DFT results

crystal; symmetry; functional; remark; formation enthalpy [eV atom⁻¹]
PdV2; Fd-3m, no. 227; SCAN+rVV10; -; -0.12
Ba2MgIn; Cmcm; r2SCAN; -; -0.38
Mo3Ti; Fm-3m, no. 225; PET-OMat-S (machine-learned potential); -; -0.11
ordered Ti0.25Zr0.75SSe; P3m1, no. 156; LDA; doubtful: it includes the strain energy of another functional's geometry; -1.28